Computed values

Task: estimate the r2SCAN+rVV10 result for C4H12N6 (space group P21/c).
Answer: Bader partial charge averaged over C sites 0.67 e, Bader partial charge averaged over H sites 0.17 e and Bader partial charge averaged over N sites -0.77 e

Task: estimate the r2SCAN+rVV10 result for RhMn3Te8 (space group R-3m).
Answer: Bader partial charge averaged over Mn sites 0.83 e, Bader partial charge averaged over Rh sites -0.14 e and Bader partial charge averaged over Te sites -0.29 e

Q: What does r2SCAN meta-GGA give for Cr2SrP2 (space group I4/mmm)?
A: The Bader partial charge averaged over Sr sites is 1.45 e, the Bader partial charge averaged over Cr sites is 0.79 e and the Bader partial charge averaged over P sites is -1.52 e.

Task: estimate the r2SCAN+rVV10 result for ZnC4N2H4I2 (space group P21/m).
Answer: Bader partial charge averaged over Zn sites 0.97 e, Bader partial charge averaged over C sites 0.56 e, Bader partial charge averaged over N sites -1.34 e, Bader partial charge averaged over H sites 0.13 e and Bader partial charge averaged over I sites -0.53 e

Q: What does r2SCAN meta-GGA give for AlSc3C3 (space group Pmma)?
A: The Bader partial charge averaged over Sc sites is 1.65 e, the Bader partial charge averaged over Al sites is -0.24 e and the Bader partial charge averaged over C sites is -1.57 e.

Q: What does r2SCAN+rVV10 give for Mg3Tl2Cl8 (space group C2/m)?
A: The Bader partial charge averaged over Tl sites is 0.78 e, the Bader partial charge averaged over Mg sites is 1.74 e and the Bader partial charge averaged over Cl sites is -0.85 e.

Task: estimate the r2SCAN meta-GGA result for Zr4BN (space group Imma).
Answer: Bader partial charge averaged over Zr sites 1.09 e, Bader partial charge averaged over B sites -2.35 e and Bader partial charge averaged over N sites -1.99 e

Q: What does r2SCAN meta-GGA give for columbite-type V2MgO6?
A: The Bader partial charge averaged over Mg sites is 1.78 e, the Bader partial charge averaged over V sites is 2.35 e and the Bader partial charge averaged over O sites is -1.08 e.

Task: estimate the r2SCAN+rVV10 result for Ba8P5H (space group I-4).
Answer: Bader partial charge averaged over Ba sites 1.27 e, Bader partial charge averaged over P sites -1.88 e and Bader partial charge averaged over H sites -0.78 e

Task: estimate the r2SCAN meta-GGA result for GaMoVC (space group P-6m2).
Answer: Bader partial charge averaged over V sites 1.22 e, Bader partial charge averaged over Mo sites 0.83 e, Bader partial charge averaged over Ga sites -0.43 e and Bader partial charge averaged over C sites -1.62 e

Task: estimate the r2SCAN meta-GGA result for thio-LISICON Li4GeS4.
Answer: Bader partial charge averaged over Li sites 0.89 e, Bader partial charge averaged over Ge sites 1.45 e and Bader partial charge averaged over S sites -1.25 e

Q: What does r2SCAN meta-GGA give for PtMnTi2C (space group P4/mmm)?
A: The Bader partial charge averaged over Ti sites is 1.60 e, the Bader partial charge averaged over Mn sites is 0.79 e, the Bader partial charge averaged over Pt sites is -2.03 e and the Bader partial charge averaged over C sites is -1.96 e.

Q: What does r2SCAN meta-GGA give for ZnCo9V2 (space group P4/mmm)?
A: The Bader partial charge averaged over V sites is 1.08 e, the Bader partial charge averaged over Co sites is -0.25 e and the Bader partial charge averaged over Zn sites is 0.11 e.

Q: What does r2SCAN+rVV10 give for C12H8AgN3O3S (space group P-1)?
A: The Bader partial charge averaged over Ag sites is 0.66 e, the Bader partial charge averaged over C sites is 0.14 e, the Bader partial charge averaged over O sites is -0.58 e, the Bader partial charge averaged over N sites is -0.57 e, the Bader partial charge averaged over H sites is 0.09 e and the Bader partial charge averaged over S sites is 0.35 e.

Task: estimate the r2SCAN meta-GGA result for AuLa2Ge3 (space group Fmmm).
Answer: Bader partial charge averaged over La sites 1.52 e, Bader partial charge averaged over Au sites -1.15 e and Bader partial charge averaged over Ge sites -0.63 e

Task: estimate the r2SCAN meta-GGA result for Ti2Ru3Ge (space group Cmmm).
Answer: Bader partial charge averaged over Ti sites 1.48 e, Bader partial charge averaged over Ru sites -1.02 e and Bader partial charge averaged over Ge sites 0.11 e